DFT results

Q: What does DFT-r2SCAN give for behierite (TaBO<sub>4</sub>) (at 300 K)?
A: The frequency at which the normalised accumulated lattice thermal conductivity reaches 50% is 96 cm^-1 and the frequency at which the normalised accumulated lattice thermal conductivity reaches 90% is 231 cm^-1.